[r2SCAN with HSE06 band edges] BaN₂Zr [P4/nmm, no. 129], point defect V_Zr: (-4/-3) thermodynamic transition level above the valence band edge = 1.66 eV, (-4/-3) thermodynamic transition level below the conduction band edge = 0.41 eV